Simulation summary

Formula, Symmetry, Functional, Remark, Result
NiMnSe2, Pmma, r2SCAN, -, total magnetic moment per formula unit 0.00 μB
FeCuGeO₄, Imma, r2SCAN+rVV10, the magnetic order is undecided, magnetic moment 5.00 μB/formula unit
ZnSiN2, I-42d, r2SCAN, -, total magnetic moment 0.00 μB per formula unit
V3Al, Pm-3n, r2SCAN, -, total spin moment 0.00 μB per formula unit
CrSr₂Ge₂O₈, P4bm, PBE+U, another spin order may be lower, total magnetic moment 2.00 μB/formula unit
RhCoRu₂Hf₈, I4/mmm, rVV10, another spin order may be lower, M_tot per f.u. 0.61 Bohr magnetons
Zn3MnVN4, P21, r2SCAN, the magnetic order is undecided, net magnetic moment 4.00 μB per formula unit
Pd₄PtFe₅, Cmmm, LDA, another spin order may be lower, magnetic moment 16.18 μB/formula unit
VIrO₅, C2/c, r2SCAN, -, total spin moment per formula unit 0.00 μB
VCo₄CdO₈, Cm, r2SCAN+U, the magnetic order is undecided, magnetic moment 1.00 μB/formula unit
Ni₃Co₄Ag, P3m1, r2SCAN, another spin order may be lower, net magnetic moment 9.15 μB/formula unit
KFeO6Cl, P312, TM, another spin order may be lower, total magnetic moment 2.00 μB/formula unit